Q: What does HSE06 with spin-orbit coupling give for Ag2SiS3 (P2_1/c, No. 14)?
A: The excess of the least direct gap over the band gap by HSE06 with spin-orbit coupling is 0.20 eV and the narrowing of HSE06's band gap by spin-orbit coupling is 0.01 eV.

Q: What does HSE06 with spin-orbit coupling give for silver palladium oxide (Ag2PdO2) (Immm, No. 71)?
A: The excess of the least direct gap over the band gap by HSE06 with spin-orbit coupling is 1.15 eV and the narrowing of HSE06's band gap by spin-orbit coupling is 0.02 eV.